{"compound": "Sc2ZrNiCu2Ga3", "space_group": "Amm2", "method": "DFT-r2SCAN", "interband ε2 (3 eV)": 14, "interband ε2 (5 eV)": 8.8}
{"compound": "La2PdAs", "space_group": "Cmcm", "method": "r2SCAN+rVV10", "interband ε2 (3 eV)": 10, "interband ε2 (5 eV)": 7.7}
{"compound": "SrMnGa2Ge", "space_group": "P4/mmm", "method": "DFT-r2SCAN", "interband ε2 (3 eV)": 17, "interband ε2 (5 eV)": 6.1}
{"compound": "monoclinic gold tin germanide Au6Sn2Ge", "space_group": "C2/m", "method": "DFT-r2SCAN", "interband ε2 (3 eV)": 9.4, "interband ε2 (5 eV)": 4.9}